crystal, symmetry, case, method, remark, ΔHf [eV/atom]
Ag2 Cd1 Ge1 S2 Te2, "C2, #5", -, TM, -, -0.18
Ag1 Cu1 Mg1 Se4 Si1, "I-4, #82", -, LDA, -, -0.47
MgMnW2O8 (magnesium manganese tungsten oxide), "P2, #3", 1 + 1 superlattice, HSE06, not the ground state, -2.30
NaMn3S6 (sodium manganese sulfide), "P-3m1, #164", -, r²SCAN, -, -0.88